Simulation summary

- film of AlP (110) on CrSi$_{2}$ (10$\bar{1}$0): r2SCAN+rVV10 shortest distance across 2.14 Å
- orthorhombic Zn$_{2}$VN$_{3}$ (Cmc2$_{1}$), at 600 K: DFT (r2SCAN) frequency below which heat is carried (50%) 64 cm-1, frequency below which heat is carried (90%) 121 cm-1
- trigonal SrMgAg$_{2}$In$_{2}$ (P$\bar{3}$m1): hybrid DFT (HSE06) formation energy -0.3 eV/atom
- rhombohedral Fr$_{2}$KVF$_{6}$ (R$\bar{3}$m): r2SCAN+U field gradient Vzz (V) 8.46 ×10²¹ V/m², field gradient's asymmetry (V) 0.00, quadrupole coupling size (V) 10.6 MHz, highest NQR line (V) 2.28 MHz, field gradient Vzz (F) 5.56 ×10²¹ V/m², field gradient's asymmetry (F) 0.35
- orthorhombic IrCo$_{5}$Al$_{6}$ (010) (Cmmm), 6.1 Å film: HISS density of states within about 0.2 eV of the Fermi level 0.247 states/eV per atom
- tetragonal Mn$_{2}$AlPb (I4mm): hybrid DFT (HSE06) (remark: doubtful: differences from other cells or methods may come from unequal k-meshes, smearings or other settings; without LO-TO splitting) highest zone-center phonon 393 cm-1
- orthorhombic Ba$_{2}$Pt$_{2}$Cu (Immm): DFT (r2SCAN) bulk modulus 62 GPa
- orthorhombic CoAl$_{6}$ (110) (Cmcm), no spin: DFT (PBEsol) work function 4.3 eV